Simulation summary

eta-Sn4Au (space group Ccce) by PBEsol -> cell volume V 496.8 Å³, number of formula units Z 4, volume per atom 24.84 Å³
CoCu2Au (space group F-43m) by PBE -> cell volume V 215.3 Å³, number of formula units Z 4